DFT results

| compound | symmetry | method | result |
|---|---|---|---|
| Ge2BiSb3Se8 | #21 | DFT (PBEsol) | conventional cell volume (28 atoms) 721.0 Å³ |
| Cu2PtFe | #119 | DFT (PBEsol) | unit cell volume 99.46 Å³; number of atoms in the cell 8 |
| magnesium pyrovanadate | #162 | r2SCAN meta-GGA | cell volume V 155.0 Å³; number of atoms in the cell 11; volume per atom 14.09 Å³ |
| GaPd2La | #194 | r2SCAN meta-GGA | unit cell volume 164.8 Å³; number of atoms in the cell 8 |
| ScK3H2F4 | #12 | r2SCAN meta-GGA | unit cell volume 353.4 Å³; number of atoms in the cell 20; volume per atom 17.67 Å³ |
| bismuth arsenate | #141 | DFT (PBE) | conventional cell volume 354.7 Å³; number of formula units Z 4 |
| SnNaSi | #129 | r2SCAN meta-GGA | volume of the conventional unit cell 158.9 Å³; number of formula units Z 2 |
| CaCdS2 | P3m1 | r2SCAN meta-GGA | unit-cell volume 98.72 Å³; number of atoms in the cell 4; volume per atom 24.68 Å³ |
| MgLi2SiGe2 | #160 | DFT (PBE) | conventional cell volume (hexagonal axes) 342.4 Å³; number of formula units Z 3; volume per atom 19.02 Å³ |
| platinum(II) sulfide | #194 | PET-OMat-S (machine-learned potential) | unit-cell volume 67.56 Å³; number of atoms in the cell 4 |
| rubidium hydride | #160 | TPSS | cell volume (hexagonal axes) 327.0 Å³; number of atoms in the cell 12; volume per atom 27.25 Å³ |
| ordered Sc0.75In0.25N | #12 | DFT (PBEsol) | cell volume V 184.7 Å³; number of atoms in the cell 16 |
| AlGa3N3Sb | #160 | PET-OMat-S (machine-learned potential) | unit-cell volume (hexagonal axes, Z = 3) 365.7 Å³; volume per atom 15.24 Å³ |
| GeSeS | P-4m2 | vdW-DF-cx | unit-cell volume (6 atoms) 146.0 Å³; volume per atom 24.33 Å³ |
| Pb2HfSnO6 | R3m | DFT (PBE) | cell volume (hexagonal axes, Z = 3) 435.0 Å³ |
| scheelite zirconium germanate | - | r2SCAN meta-GGA | volume of the unit cell (Z = 4) 251.5 Å³ |
| matlockite-type BaFI | - | DFT (PBEsol) | unit cell volume (Z = 2) 168.4 Å³; volume per atom 28.06 Å³ |
| Pb4AuPd3Na4 | #21 | SevenNet-0 (machine-learned potential) | cell volume 568.9 Å³; number of atoms in the cell 24 |
| W3Mo | Immm | DFT (PBEsol) | unit-cell volume 124.8 Å³; number of atoms in the cell 8 |
| MgHgSn2As4 | I-4 | r2SCAN+rVV10 | volume of the unit cell 442.9 Å³; number of formula units Z 2 |
| Sr2OPo | #129 | r2SCAN meta-GGA | volume of the unit cell 225.9 Å³; number of formula units Z 2; volume per atom 28.24 Å³ |
| PdTiS2 | #187 | HSE06 hybrid DFT | volume of the unit cell 71.08 Å³; number of formula units Z 1; volume per atom 17.77 Å³ |
| Mg2ZnTe3 | P63/mcm | PBEsol+U | unit cell volume (12 atoms) 323.2 Å³ |
| calcium peroxide | #33 | HSE06 hybrid DFT | cell volume V 150.8 Å³; number of formula units Z 4 |